Calculated properties

[r2SCAN meta-GGA] MnFe₇ [Im3̄m, no. 229]: shear modulus = 81 GPa
[r²SCAN+rVV10] Au2HgAs2 [Cmcm]: shear modulus = 16 GPa, Young's modulus = 43 GPa
[r2SCAN meta-GGA] ZrAgGaAl [Pmmm, no. 47]: shear modulus = 60.7 GPa, Young's modulus = 155 GPa, Poisson ratio = 0.27, density = 7.00 g/cm³, hydrostatic bulk modulus = 113 GPa, universal anisotropy index = 0.27
[r2SCAN meta-GGA] RhPdB [Fdd2, no. 43]: shear modulus = 65.7 GPa, Young's modulus = 180 GPa, Poisson ratio = 0.37, density = 10.1 g/cm³, hydrostatic bulk modulus = 236 GPa, universal anisotropy index = 1.8
[r²SCAN+rVV10] LiH [F4̄3m, no. 216]: shear modulus = 17 GPa, Young's modulus = 42 GPa; vs expt.: LiH (Fm-3m): shear modulus 35.9 GPa (polycrystal, 298 K, 6Li isotope, ultrasound), Young's modulus 79.3 GPa (polycrystal, 298 K, 7Li isotope, Voigt average of single-crystal constants, ultrasound)
[r2SCAN meta-GGA] Ta₂O₃(TeO₃)₂ [P2₁/c, no. 14]: shear modulus = 36.2 GPa, Young's modulus = 88.5 GPa, Poisson ratio = 0.22, density = 6.51 g/cm³, hydrostatic bulk modulus = 52.1 GPa, universal anisotropy index = 0.37
[r²SCAN+U] CoAs₂Te₂O₁₀ [P1̄, no. 2]: shear modulus = 66.1 GPa, Young's modulus = 168 GPa, Poisson ratio = 0.27, density = 6.15 g/cm³, hydrostatic bulk modulus = 118 GPa, universal anisotropy index = 0.70
[r2SCAN meta-GGA] ErHP₄O₁₂ [P2₁/c, no. 14]: shear modulus = 32.1 GPa, Young's modulus = 75.7 GPa, Poisson ratio = 0.18, density = 3.54 g/cm³, hydrostatic bulk modulus = 37.5 GPa, universal anisotropy index = 0.50
[r2SCAN meta-GGA] YCu₂O₄ [C2/c, no. 15]: shear modulus = 71 GPa, Young's modulus = 188 GPa
[r²SCAN+rVV10] BaLaSb2Se6 [P21/c]: shear modulus = 20.6 GPa, Young's modulus = 52.0 GPa, Poisson ratio = 0.26, density = 5.82 g/cm³, hydrostatic bulk modulus = 35.3 GPa, universal anisotropy index = 0.77
[r²SCAN+rVV10] TiV₂Te₆ [C2/m, no. 12]: shear modulus = 18.2 GPa, Young's modulus = 46.5 GPa, Poisson ratio = 0.28, density = 6.43 g/cm³, hydrostatic bulk modulus = 33.2 GPa, universal anisotropy index = 0.86
[r2SCAN meta-GGA] RbBa3Ca12Nb16O48 [Pm]: shear modulus = 85 GPa, Young's modulus = 220 GPa
[r²SCAN+rVV10] Ti₂AsTe₂ [R3̄m, no. 166]: shear modulus = 28 GPa, Young's modulus = 69 GPa
[r2SCAN meta-GGA] ordered Sr₀.₅Ca₀.₅PdAl₂ [Amm2, no. 38]: shear modulus = 35.7 GPa, Young's modulus = 88.7 GPa, Poisson ratio = 0.24, density = 4.36 g/cm³, hydrostatic bulk modulus = 53.0 GPa, universal anisotropy index = 0.75
[r2SCAN meta-GGA] scheelite-type CaZnF₄: shear modulus = 18 GPa, Young's modulus = 51 GPa
[r2SCAN meta-GGA] Tl₂SiF₆ [P3̄m1, no. 164]: shear modulus = 9.3 GPa, Young's modulus = 25.3 GPa
[r2SCAN meta-GGA] UIr₂ [P6₃/mmc, no. 194]: shear modulus = 53 GPa, Young's modulus = 147 GPa
[r2SCAN meta-GGA] Sc4ZrO [C2/c]: shear modulus = 48 GPa, Young's modulus = 120 GPa
[r2SCAN meta-GGA] LiUNbO₆ [P2₁/c, no. 14]: shear modulus = 54.9 GPa, Young's modulus = 140 GPa, Poisson ratio = 0.28, density = 5.89 g/cm³, hydrostatic bulk modulus = 92.8 GPa, universal anisotropy index = 1.4
[r2SCAN meta-GGA] CaAl2B28 [P1]: shear modulus = 198 GPa, Young's modulus = 442 GPa, Poisson ratio = 0.12, density = 2.67 g/cm³, hydrostatic bulk modulus = 192 GPa, universal anisotropy index = 0.14
[r²SCAN+rVV10] C19H14N2 [P-1]: shear modulus = 4.1 GPa, Young's modulus = 11.0 GPa, Poisson ratio = 0.35, density = 1.35 g/cm³, hydrostatic bulk modulus = 11.5 GPa, universal anisotropy index = 6.7
[r2SCAN meta-GGA] Ni6SnSb [P4/mmm]: shear modulus = 84.8 GPa, Young's modulus = 221 GPa, Poisson ratio = 0.30, density = 9.81 g/cm³, hydrostatic bulk modulus = 188 GPa, universal anisotropy index = 0.12
[r2SCAN meta-GGA] Zr₂TaCu₆ [P6/mmm, no. 191]: shear modulus = 65.0 GPa, Young's modulus = 171 GPa, Poisson ratio = 0.31, density = 9.55 g/cm³, hydrostatic bulk modulus = 152 GPa, universal anisotropy index = 0.13
[r2SCAN meta-GGA] RbBe2ScAl6V2O18 [R-3m]: shear modulus = 42 GPa, Young's modulus = 104 GPa